{"formula": "Pd4SnSb", "sg": "Pnma", "xc": "r²SCAN", "energy above hull [meV/atom]": 13, "cohesive energy [eV/atom]": 4.18, "states at Fermi level [per eV per atom]": 0.25, "unenhanced Sommerfeld coefficient [mJ/(mol K²)]": 3.54, "density [g/cm³]": 10.74, "formation energy with spin-orbit coupling [eV/atom]": -0.467}
{"formula": "FeCo3Si2", "sg": "Cm", "case": "Cm order with 53% unlike pairs", "xc": "PBEsol+DMFT", "electronic heat capacity coefficient γ [mJ/(mol K²)]": 67.68}
{"formula": "amorphous Si37Te40Se23", "xc": "r2SCAN+rVV10", "remark": "a learned potential made the glass", "vibrational entropy at 300 K [k_B per atom]": 4.51, "zero-point energy [meV/atom]": 35.6}
{"formula": "Y4COS2", "sg": "P2/m", "xc": "r²SCAN", "energy above hull [meV/atom]": 70, "cohesive energy [eV/atom]": 6.21, "states at Fermi level [per eV per atom]": 0.31, "unenhanced Sommerfeld coefficient [mJ/(mol K²)]": 5.92, "density [g/cm³]": 5.13}
{"formula": "K4Y3PaTe8", "sg": "R-3m", "xc": "r2SCAN+rVV10", "energy above hull [meV/atom]": 16, "cohesive energy [eV/atom]": 4.25, "states at Fermi level [per eV per atom]": 0.34, "unenhanced Sommerfeld coefficient [mJ/(mol K²)]": 13.0, "density [g/cm³]": 4.93, "formation energy with spin-orbit coupling [eV/atom]": -1.514}
{"formula": "YCrTeO6", "sg": "P-31c", "xc": "r2SCAN+U", "isochoric heat capacity (50 K) [J/(mol K)]": 18.0, "isochoric heat capacity (100 K) [J/(mol K)]": 56.7, "isochoric heat capacity (200 K) [J/(mol K)]": 122.4, "isochoric heat capacity (298 K) [J/(mol K)]": 162.9, "isochoric heat capacity (600 K) [J/(mol K)]": 205.2, "isochoric heat capacity (1000 K) [J/(mol K)]": 216.9}
{"formula": "Nb4SiC2", "sg": "Cmcm", "xc": "r2SCAN, harmonic", "ratio of the lowest phonon gap's upper edge to its lower (1 if there is no gap) by r2SCAN": 1.14, "zero-point energy by r2SCAN [meV per atom]": 60.9, "vibrational entropy at 298 K by r2SCAN [J/(mol K)]": 142.8}
{"formula": "In6WO12", "sg": "R-3", "xc": "r2SCAN+rVV10, harmonic, at constant volume", "harmonic heat capacity at 298 K by r2SCAN [J/(mol K)]": 370}
{"formula": "ScZr5Au6", "sg": "Cm", "xc": "r²SCAN", "energy above hull [meV/atom]": 41, "cohesive energy [eV/atom]": 5.02, "states at Fermi level [per eV per atom]": 0.58, "unenhanced Sommerfeld coefficient [mJ/(mol K²)]": 16.4, "density [g/cm³]": 11.79, "formation energy with spin-orbit coupling [eV/atom]": -0.642}
{"formula": "cesium hexachlororhenate(IV) (Cs2ReCl6)", "sg": "Fm-3m", "xc": "r2SCAN+rVV10", "isochoric heat capacity (50 K) [J/(mol K)]": 92.7, "isochoric heat capacity (100 K) [J/(mol K)]": 153.9, "isochoric heat capacity (200 K) [J/(mol K)]": 198.9, "isochoric heat capacity (298 K) [J/(mol K)]": 211.5, "isochoric heat capacity (600 K) [J/(mol K)]": 221.4, "isochoric heat capacity (1000 K) [J/(mol K)]": 223.2}
{"formula": "La2Ni3ZnSb4", "sg": "P-4m2", "case": "-1% uniaxial strain along [110]", "xc": "PBEsol+DMFT", "electronic heat capacity coefficient γ [mJ/(mol K²)]": 10.70}
{"formula": "PdSn4 with Au on 1 of 4 Pd sites", "xc": "r²SCAN", "volume change on forming from the elements [%]": -2.88, "heat of formation [eV/atom]": -0.207, "energy above competing phases [eV/atom]": 0.0068}
{"formula": "LaNbAsO", "sg": "P4/nmm", "xc": "r²SCAN", "energy above hull [meV/atom]": 2, "cohesive energy [eV/atom]": 6.15, "states at Fermi level [per eV per atom]": 0.32, "unenhanced Sommerfeld coefficient [mJ/(mol K²)]": 3.00, "density [g/cm³]": 6.82}
{"formula": "La2PtNiB2N2", "sg": "P-4m2", "xc": "PBEsol+DMFT", "electronic heat capacity coefficient γ [mJ/(mol K²)]": 7.488}
{"formula": "CrIr2Rh", "sg": "P4/mmm", "xc": "PBEsol+DMFT", "electronic heat capacity coefficient γ [mJ/(mol K²)]": 21.336}
{"formula": "V3GaN", "sg": "Cmcm", "xc": "PBEsol+DMFT", "electronic heat capacity coefficient γ [mJ/(mol K²)]": 14.010}
{"formula": "La2Ni3InGe4", "sg": "P-4m2", "xc": "r²SCAN", "energy above hull [meV/atom]": 40, "cohesive energy [eV/atom]": 4.63, "states at Fermi level [per eV per atom]": 0.42, "unenhanced Sommerfeld coefficient [mJ/(mol K²)]": 9.9, "density [g/cm³]": 7.74}
{"formula": "Mg6FeO8", "sg": "Fm-3m", "xc": "r2SCAN+U", "isochoric heat capacity (50 K) [J/(mol K)]": 9, "isochoric heat capacity (100 K) [J/(mol K)]": 61, "isochoric heat capacity (200 K) [J/(mol K)]": 195, "isochoric heat capacity (298 K) [J/(mol K)]": 270, "isochoric heat capacity (600 K) [J/(mol K)]": 344, "isochoric heat capacity (1000 K) [J/(mol K)]": 363}
{"formula": "copper (Cu)", "sg": "R-3m", "expt.": "Cu (Fm-3m): Sommerfeld coefficient = 0.695 mJ/(mol K²) (critically evaluated literature value), density = 8900 kg/m³ (300 K); Cu (fcc, Fm-3m): cohesive energy = 81 kcal/mol", "xc": "r²SCAN", "energy above hull [meV/atom]": 6, "cohesive energy [eV/atom]": 3.89, "states at Fermi level [per eV per atom]": 0.29, "unenhanced Sommerfeld coefficient [mJ/(mol K²)]": 0.68, "density [g/cm³]": 9.22}
{"formula": "Ba2CoPtN", "sg": "P4/mmm", "case": "at 6 GPa", "xc": "PBEsol+DMFT", "electronic heat capacity coefficient γ [mJ/(mol K²)]": 88.35}
{"formula": "SrRhAs", "sg": "P213", "xc": "PBEsol+DMFT", "electronic heat capacity coefficient γ [mJ/(mol K²)]": 1.731}
{"formula": "Na3WO4Cl", "sg": "P4/nmm", "xc": "r²SCAN", "isochoric heat capacity (50 K) [J/(mol K)]": 47.7, "isochoric heat capacity (100 K) [J/(mol K)]": 108.9, "isochoric heat capacity (200 K) [J/(mol K)]": 162.0, "isochoric heat capacity (298 K) [J/(mol K)]": 184.5, "isochoric heat capacity (600 K) [J/(mol K)]": 210.6, "isochoric heat capacity (1000 K) [J/(mol K)]": 218.7}
{"formula": "Pd3NiZn2", "sg": "P4/mmm", "xc": "PBEsol+DMFT", "electronic heat capacity coefficient γ [mJ/(mol K²)]": 21.942}
{"formula": "Zr6WGa2", "sg": "P-62m", "xc": "r²SCAN", "energy above hull [meV/atom]": 117, "cohesive energy [eV/atom]": 5.57, "states at Fermi level [per eV per atom]": 0.62, "unenhanced Sommerfeld coefficient [mJ/(mol K²)]": 13.14, "density [g/cm³]": 7.69, "formation energy with spin-orbit coupling [eV/atom]": -0.255}
{"formula": "Nb3Mn2Co7", "sg": "R-3m", "xc": "r²SCAN", "energy above hull [meV/atom]": 162, "cohesive energy [eV/atom]": 4.91, "states at Fermi level [per eV per atom]": 0.84, "unenhanced Sommerfeld coefficient [mJ/(mol K²)]": 23.9, "density [g/cm³]": 8.51}
{"formula": "Mn3Fe5", "sg": "Pmm2", "xc": "r²SCAN", "energy above hull [meV/atom]": 57, "cohesive energy [eV/atom]": 4.07, "states at Fermi level [per eV per atom]": 0.84, "unenhanced Sommerfeld coefficient [mJ/(mol K²)]": 15.84, "density [g/cm³]": 7.40}
{"formula": "Hf5Ge4", "sg": "Pnma", "xc": "r²SCAN", "isochoric heat capacity (50 K) [J/(mol K)]": 72.0, "isochoric heat capacity (100 K) [J/(mol K)]": 152.1, "isochoric heat capacity (200 K) [J/(mol K)]": 200.7, "isochoric heat capacity (298 K) [J/(mol K)]": 213.3, "isochoric heat capacity (600 K) [J/(mol K)]": 221.4, "isochoric heat capacity (1000 K) [J/(mol K)]": 223.2}
{"formula": "La3HfBi5", "sg": "P63/mcm", "xc": "r2SCAN+rVV10", "energy above hull [meV/atom]": 0.0, "cohesive energy [eV/atom]": 4.56, "states at Fermi level [per eV per atom]": 0.34, "unenhanced Sommerfeld coefficient [mJ/(mol K²)]": 7.11, "density [g/cm³]": 10.04, "formation energy with spin-orbit coupling [eV/atom]": -0.999}
{"formula": "VPd2Cu", "sg": "P4/mmm", "xc": "PET-OMAD-S (machine-learned potential)", "lowest optical phonon at the zone centre (negative if imaginary) [cm⁻¹]": 113.0, "mean linear thermal expansion coefficient at 300 K [10⁻⁶/K]": 11.43, "mean Grüneisen parameter at 300 K": 2.207, "heat capacity at constant pressure at 300 K [J/(mol K)]": 96.12, "entropy at 298.15 K [J/(mol K)]": 128.28}
{"formula": "Fe2NiSn3", "sg": "Cmmm", "xc": "PBEsol+DMFT", "electronic heat capacity coefficient γ [mJ/(mol K²)]": 80.16}
{"formula": "La2CoNiSi4", "sg": "Amm2", "xc": "r²SCAN", "energy above hull [meV/atom]": 18, "cohesive energy [eV/atom]": 5.25, "states at Fermi level [per eV per atom]": 0.44, "unenhanced Sommerfeld coefficient [mJ/(mol K²)]": 8.32, "density [g/cm³]": 5.87}
{"formula": "SrSiF", "sg": "R-3m", "xc": "r²SCAN", "isochoric heat capacity (50 K) [J/(mol K)]": 13.8, "isochoric heat capacity (100 K) [J/(mol K)]": 37.5, "isochoric heat capacity (200 K) [J/(mol K)]": 60.3, "isochoric heat capacity (298 K) [J/(mol K)]": 67.5, "isochoric heat capacity (600 K) [J/(mol K)]": 72.9, "isochoric heat capacity (1000 K) [J/(mol K)]": 74.1}